Computed values

Task: estimate the r2SCAN result for Ca₂(C₂O₄)Cl₂·2H₂O in C2/m.
Answer: electron Fröhlich coupling constant 7.61 and average energy of the polar longitudinal-optic modes 49 meV